Computed values

With r²SCAN, we obtain for γ-Nb4N3 (I4/mmm) a resistivity rise at 300 K of 0.38 % per K, a resistivity at 77 K of 5.3 μΩ cm, a resistivity of 8nm wire along best of three axes at 300 K of 46 μΩ cm, a current weighted mean free path at 300 K of 3.4 nm, a Drude lifetime at 300 K of 4.5 fs and an electronic thermal conductivity by Wiedemann Franz at 300 K of 20 W/(m K).
With r²SCAN, we obtain for La8Co2S (C2/m) a states at the Fermi level of 0.86 per eV per atom.
Calculations on RbMnI2Cl (P4/mmm) with HSE06 yield a calculated least direct gap of 3.31 eV and a calculated band gap with spin-orbit coupling of 3.18 eV.
With r²SCAN, we obtain for BaCoIn6 (P4/mmm) a plasma frequency of 3.76 eV, a rms Fermi velocity of 7.49 ×10⁵ m/s, a resistivity times mean free path of 27.7 ×10⁻¹⁶ Ω m², a lowest plasma frequency of 3.44 eV, a highest plasma frequency of 3.91 eV and a resistivity times mean free path along best axis of 26.2 ×10⁻¹⁶ Ω m².
With r2SCAN+rVV10, we obtain for Y2InTe4 (C2/m) a nearest neighbours (Y–Te) of 3.03 Å and a nearest neighbours (In–Te) of 3.10 Å.
With r²SCAN, we obtain for BeZnSe2 (P3m1) (-4.5% uniaxial strain along [0001]) a volume of 19 Å³ per atom.
Calculations on Ge5Si3 (P-4m2) with PBEsol yield a bulk modulus of 79 GPa.
With r²SCAN, we obtain for ScMn2Pd9 (P4/mmm) a states at the Fermi level per eV per atom of its element (Sc 3d) of 0.33, a states at the Fermi level per eV per atom of its element (Mn 3d) of 0.20 and a states at the Fermi level per eV per atom of its element (Pd 4d) of 0.69.
Calculations on AgInO2 (01-12) grown on La2SiO5 (010) with r2SCAN+rVV10 with HSE06 band edges yield a valence offset (film less substrate) of 1.44 eV and a conduction offset (film less substrate) of -3.19 eV.
With r²SCAN, we obtain for Sr2InNbO6 (C2/m) an electrons per atom (filled shells, In 5s) of 0.5, a band centre from the valence band top (filled shells, In 5s) of -5.09 eV, an electrons per atom (filled shells, In 5p) of 0.7, a band centre from the valence band top (filled shells, In 5p) of -3.12 eV, an electrons per atom (filled shells, Nb 4d) of 2.6 and a band centre from the valence band top (filled shells, Nb 4d) of -3.23 eV.
Calculations on Ba2ZnO2Cl2 (C2/m) with r²SCAN yield a lowest optical phonon at the zone centre (negative if imaginary) of 77.98 cm⁻¹, a mean electronic relative permittivity of 3.274 and a long-wavelength refractive index (mean over directions) of 1.809.
Calculations on HfAl2Ge2 (P-3m1) with r²SCAN yield a net magnetic moment of 0.0 μB per atom.
Calculations on BrF4·2HF (Pc) with r2SCAN+rVV10 yield a mean electron effective mass of 20.00 electron masses.
With PBEsol, we obtain for AuSn2 (R-3m) (remark: without LO-TO splitting) a highest zone-center phonon frequency of 110 cm⁻¹.
Calculations on infinite-layer SrCuO2 with PBEsol yield a lowest optical phonon at the zone centre (negative if imaginary) of 147.0 cm⁻¹.
With r²SCAN, we obtain for Co3Rh2Pt2 (C2/m) a site moments (Rh) of 0.73 μB and a site moments (Pt) of 0.39 μB.
With r2SCAN+rVV10, we obtain for BiAtCl4 (C2/c) a field gradient Vzz (Bi) of -4.79 ×10²¹ V/m², a field gradient's asymmetry (Bi) of 0.89, a quadrupole coupling size (Bi) of 48.9 MHz, a highest NQR line (Bi) of 7.60 MHz, a field gradient Vzz (At) of 436 ×10²¹ V/m² and a field gradient's asymmetry (At) of 0.00.
Calculations on Na4MgU3N8 (R-3m) with r²SCAN yield a formation energy of -1.1 eV per atom.
With r²SCAN, we obtain for Na4Rh3IrSe8 (R-3m) an energy above hull of 22 meV/atom, a cohesive energy of 3.80 eV/atom, a density of 6.23 g/cm³ and a formation energy with spin-orbit coupling of -0.804 eV/atom.
With derived from AMSET without the carriers' screening of phonons (r2SCAN's bands fitted to HSE06's, with spin-orbit coupling), and from the phonons' Boltzmann equation (r2SCAN+rVV10), we obtain for Al2SiTe (I-42d) a peak figure of merit with electrons at 900 K for the lattice scaled from 300 K of 0.501.
With r²SCAN, we obtain for the (111) surface of Ni2ZnGe (Fm-3m) (ending in half a plane of Ni over Zn and, on the other side, ending in half a plane of Ni over Ge) a mean surface energy of 1.40 J/m² and a mean tensile surface stress averaged over directions of 3.2 N/m.
With r²SCAN, we obtain for Li4Be3(PO4)3I (P-43n) a bulk over shear modulus of 1.60, a longitudinal sound speed of 6.90 km/s, a transverse sound speed of 4.03 km/s, a mean sound speed of 4.47 km/s, a Debye temperature of 585 K and a minimum lattice thermal conductivity of 1.6 W/(m K).
With r²SCAN, we obtain for LaScCu3 (Cmcm) a bulk modulus of 76 GPa.
Calculations on La2Y2Ge2N (I4/mmm) with r²SCAN yield an elastic constant (C11) of 172 GPa, an elastic constant (C12) of 41.1 GPa, an elastic constant (C13) of 39.4 GPa, an elastic constant (C33) of 136 GPa, an elastic constant (C44) of 33.0 GPa and an elastic constant (C66) of 68.5 GPa.